Calculated properties

When Fe1 Ga2 Te4 (P$\bar{4}$2m) is calculated with r²SCAN (remark: not the ground state), the conventional cell volume is 215.1 Å³ and the number of formula units Z is 1.
When AlB2-type TaB$_2$ is calculated with r²SCAN, the conventional cell volume (3 atoms) is 27.33 Å³ and the volume per atom is 9.110 Å³.
When CsNi4As2 (R-3m) is calculated with r²SCAN, the conventional cell volume (hexagonal axes) is 377.2 Å³, the number of formula units Z is 3 and the volume per atom is 17.96 Å³.
We ran r²SCAN+D4 on Br3 Nb2 Te1 (P$\bar{1}$) and found that its conventional cell volume (12 atoms) is 314.3 Å³ and its volume per atom is 26.19 Å³.
We ran PET-MAD-S 1.6 (machine-learned potential) on ZrNbN2 (P4/mmm) and found that its conventional cell volume is 45.98 Å³ and its number of atoms in the cell is 4.
We ran SCAN on Ti2SnN (P63/mmc) and found that its conventional cell volume (8 atoms) is 115.1 Å³.
We ran r²SCAN on NaPbRhH6 (F-43m) and found that its conventional cell volume is 402.5 Å³, its number of atoms in the cell is 36 and its volume per atom is 11.18 Å³.
When Au1 In4 Pd7 (P$\bar{6}$m2) is calculated with GGA-PBEsol, the conventional cell volume (12 atoms) is 199.0 Å³.
We ran GGA-PBE on Ba2 O6 Sn1 Zr1 (P4/mmm) and found that its conventional cell volume is 149.4 Å³, its number of formula units Z is 1 and its volume per atom is 14.94 Å³.
We ran WC on Ge3 Si1 (P$\bar{4}$m2) and found that its conventional cell volume is 88.70 Å³ and its number of atoms in the cell is 4.
We ran PET-MAD-S 1.6 (machine-learned potential) on Pb1 S1 Se1 Sn1 (R3m) and found that its conventional cell volume (hexagonal axes) is 325.3 Å³, its number of formula units Z is 3 and its volume per atom is 27.11 Å³.
When Al1 As2 Ga2 P1 (Imm2) is calculated with RPBE, the conventional cell volume is 281.7 Å³ and the number of atoms in the cell is 12.
We ran GGA-PBEsol on PtPdV6Si2Ge2 (Pm) and found that its conventional cell volume (Z = 1) is 161.8 Å³.
We ran GGA-PBEsol on Co3Cu3Sb2 (Amm2) and found that its conventional cell volume (Z = 2) is 208.5 Å³.
We ran r²SCAN on NaTiO(AsO4) (Pna21) and found that its conventional cell volume is 882.6 Å³ and its number of atoms in the cell is 64.
We ran optB88-vdW on Al1 Pd1 Sn1 (F$\bar{4}$3m) and found that its conventional cell volume (Z = 4) is 242.6 Å³.
When Ba1 Si2 (P6/mmm) is calculated with GGA-PBEsol, the conventional cell volume (Z = 1) is 73.03 Å³ and the volume per atom is 24.34 Å³.
When 4H-SiC is calculated with revTPSS, the conventional cell volume (8 atoms) is 82.68 Å³ and the volume per atom is 10.33 Å³.
We ran r²SCAN on RbNa2Zn3As3 (P4/nmm) and found that its conventional cell volume (18 atoms) is 400.3 Å³.
When Na2AuBi (Cmcm) is calculated with HISS, the conventional cell volume (16 atoms) is 435.7 Å³ and the volume per atom is 27.23 Å³.
We ran PET-OMat-S (machine-learned potential) on Au1 Rh1 S2 (P2/c) and found that its conventional cell volume (Z = 2) is 150.5 Å³.
When K1 Ni1 P1 (P4/nmm) is calculated with r²SCAN+rVV10, the conventional cell volume (Z = 2) is 151.8 Å³.
When Li3 Nb1 O4 (I4/mmm) is calculated with r²SCAN, the conventional cell volume (16 atoms) is 142.5 Å³.
When Cs2SnS3 (C2/m) is calculated with PBE0, the conventional cell volume (Z = 4) is 907.2 Å³.
We ran r²SCAN+U on CaLaMnTaO6 (P21) and found that its conventional cell volume (20 atoms) is 257.0 Å³.
When Al1 As1 Ga3 Sb3 (Cm) is calculated with HSE, the conventional cell volume is 438.6 Å³ and the number of formula units Z is 2.
We ran GGA-PBEsol on auricupride (AuCu$_3$) and found that its conventional cell volume is 51.27 Å³ and its number of atoms in the cell is 4.
When Be1 Pb2 S1 Te2 (I4/mmm) is calculated with GGA-PBEsol, the conventional cell volume (Z = 2) is 345.6 Å³.
We ran SevenNet-l3i5 (machine-learned potential) on InBNSb (R3m) and found that its conventional cell volume (hexagonal axes) is 221.2 Å³ and its number of atoms in the cell is 12.
When HfZr2TiO8 (I-4) is calculated with r²SCAN, the conventional cell volume is 263.8 Å³ and the number of atoms in the cell is 24.
When Ga4 Mg4 N1 P3 (I4mm) is calculated with GGA-PBEsol, the conventional cell volume is 420.7 Å³ and the number of atoms in the cell is 24.
We ran r²SCAN on Ag1 Ca1 Cu4 (Cmmm) and found that its conventional cell volume (Z = 2) is 190.9 Å³.